First-principles data

Crystal; Symmetry; Theory; Elastic constant (C11) [GPa]; Elastic constant (C12) [GPa]; Elastic constant (C13) [GPa]; Elastic constant (C33) [GPa]; Elastic constant (C44) [GPa]; Elastic constant (C14) [GPa]
Mn₃Ti₃S₈; R3̄m; r2SCAN meta-GGA; 126; 54.0; 53.9; 133; 22.1; 7.2